First-principles data

rhombohedral NaNbO3 (R3c) by r²SCAN+rVV10 → modulus of rigidity 56 GPa, Young's modulus (Y) 147 GPa
CuGaS2 (110) [I-42d]/BaF2 (110) [Fm-3m] by r²SCAN+rVV10 → work of separation 0.473 J m-2, closest atomic contact across the interface 1.82 angstrom, interface dipole 1.77 eV